tetragonal Tl$_{4}$NpO$_{5}$ [I4/m] by hybrid DFT (HSE06) -> computed band gap 2.37 eV
orthorhombic ScMoO$_{4}$ [Pbcn] by hybrid DFT (HSE06) -> computed band gap 1.40 eV